{"compound": "trigonal CdB2C8N8", "space_group": "P-3m1", "method": "PET-MAD-S 1.6+D3(BJ) (machine-learned potential)", "elastic constant C44 [GPa]": 10.45, "Poisson's ratio (Hill average)": 0.273}
{"compound": "tetragonal CsNaPo", "space_group": "P4/nmm", "method": "PET-MAD-S 1.6 (machine-learned potential)", "elastic constant C44 [GPa]": 6.09, "Poisson's ratio (Hill average)": 0.279, "longitudinal speed of sound in a polycrystal [km/s]": 2.157, "transverse speed of sound in a polycrystal [km/s]": 1.194, "elastic Debye temperature [K]": 113.5}
{"compound": "hexagonal KIBr2", "space_group": "P6_3/mmc", "method": "rev-vdW-DF2", "elastic constant C44 [GPa]": -0.85}
{"compound": "rhombohedral Y2SnS", "space_group": "R-3m", "method": "PET-OMAD-S (machine-learned potential)", "elastic constant C44 [GPa]": 55.27, "Poisson's ratio (Hill average)": 0.336, "longitudinal speed of sound in a polycrystal [km/s]": 4.439, "transverse speed of sound in a polycrystal [km/s]": 2.205, "elastic Debye temperature [K]": 256.1}
{"compound": "tetragonal NaIn3Sb2Te2", "space_group": "P-4m2", "method": "DFT (PBEsol)", "elastic constant C44 [GPa]": 3.43, "Poisson's ratio (Hill average)": 0.387, "longitudinal speed of sound in a polycrystal [km/s]": 2.856, "transverse speed of sound in a polycrystal [km/s]": 1.225, "elastic Debye temperature [K]": 124.4}
{"compound": "CaCd2La", "space_group": "Fm-3m", "method": "DFT (r2SCAN)", "elastic constant C44 [GPa]": 32.46, "Poisson's ratio (Hill average)": 0.267, "longitudinal speed of sound in a polycrystal [km/s]": 3.611, "transverse speed of sound in a polycrystal [km/s]": 2.038, "elastic Debye temperature [K]": 219.4}
{"compound": "Pb2Hg2S3Se", "space_group": "R-3m", "method": "PET-OMAD-S (machine-learned potential)", "elastic constant C44 [GPa]": 12.85, "Poisson's ratio (Hill average)": 0.424, "longitudinal speed of sound in a polycrystal [km/s]": 2.958, "transverse speed of sound in a polycrystal [km/s]": 1.075, "elastic Debye temperature [K]": 127.1}
{"compound": "tetragonal Ti5AgAl4", "space_group": "P4/mmm", "method": "DFT (PBEsol)", "elastic constant C44 [GPa]": 107.5, "Poisson's ratio (Hill average)": 0.267, "longitudinal speed of sound in a polycrystal [km/s]": 6.670, "transverse speed of sound in a polycrystal [km/s]": 3.762, "elastic Debye temperature [K]": 496.0}
{"compound": "tetragonal Na2AlBO4", "space_group": "I-4", "method": "SevenNet-l3i5 (machine-learned potential)", "elastic constant C44 [GPa]": 78.89, "Poisson's ratio (Hill average)": 0.266, "longitudinal speed of sound in a polycrystal [km/s]": 7.786, "transverse speed of sound in a polycrystal [km/s]": 4.394, "elastic Debye temperature [K]": 661.6}
{"compound": "CuAgZnSiTe4", "space_group": "I-4", "method": "PET-OMat-S (machine-learned potential)", "elastic constant C44 [GPa]": 26.76, "Poisson's ratio (Hill average)": 0.314, "longitudinal speed of sound in a polycrystal [km/s]": 3.606, "transverse speed of sound in a polycrystal [km/s]": 1.879, "elastic Debye temperature [K]": 203.7}
{"compound": "tetragonal VNi6Sn", "space_group": "P4/mmm", "method": "PET-OMat-S (machine-learned potential)", "elastic constant C44 [GPa]": 96.72, "Poisson's ratio (Hill average)": 0.307, "longitudinal speed of sound in a polycrystal [km/s]": 5.648, "transverse speed of sound in a polycrystal [km/s]": 2.983, "elastic Debye temperature [K]": 433.0}
{"compound": "rhombohedral Li3CuCl4", "space_group": "R3m", "method": "PET-MAD-S 1.6+D3(BJ) (machine-learned potential)", "elastic constant C44 [GPa]": 8.10, "Poisson's ratio (Hill average)": 0.367, "longitudinal speed of sound in a polycrystal [km/s]": 4.379, "transverse speed of sound in a polycrystal [km/s]": 2.006, "elastic Debye temperature [K]": 250.0}
{"compound": "tetragonal K5AgO2S", "space_group": "P4/mmm", "method": "SevenNet-l3i5 (machine-learned potential)", "elastic constant C44 [GPa]": 7.78, "Poisson's ratio (Hill average)": 0.296, "longitudinal speed of sound in a polycrystal [km/s]": 4.093, "transverse speed of sound in a polycrystal [km/s]": 2.203, "elastic Debye temperature [K]": 239.6}
{"compound": "Hf4SnC2Se", "space_group": "P-6m2", "method": "PET-OMat-S (machine-learned potential)", "elastic constant C44 [GPa]": 103.4, "Poisson's ratio (Hill average)": 0.235, "longitudinal speed of sound in a polycrystal [km/s]": 4.811, "transverse speed of sound in a polycrystal [km/s]": 2.830, "elastic Debye temperature [K]": 364.7}
{"compound": "tetragonal ZrVSn", "space_group": "I4/mmm", "method": "PET-OMat-S (machine-learned potential)", "elastic constant C44 [GPa]": 59.77, "Poisson's ratio (Hill average)": 0.309}
{"compound": "rhombohedral ordered AlAs0.25Sb0.75", "space_group": "R3m", "method": "SevenNet-l3i5 (machine-learned potential)", "elastic constant C44 [GPa]": 17.11, "Poisson's ratio (Hill average)": 0.340, "Vickers hardness (empirical estimate) [GPa]": 2.798, "longitudinal speed of sound in a polycrystal [km/s]": 4.387, "transverse speed of sound in a polycrystal [km/s]": 2.161, "elastic Debye temperature [K]": 236.0}